| formula | symmetry | functional | cell volume (hexagonal axes, Z = 6) [Å³] |
|---|---|---|---|
| CaLaH5 | R-3m, rhombohedral | r2SCAN meta-GGA | 515.3 |